Calculated properties

non-crystalline Al2SiO5, H_i by HSE06 (remark: this method missed its lab check; a learned potential made the glass; HSE06 spreads holes too much in silica; only 3 of 6 sites gave a value) -> site-to-site standard deviation of the vertical transition level (0 → +1) relative to the valence band maximum 1.71 eV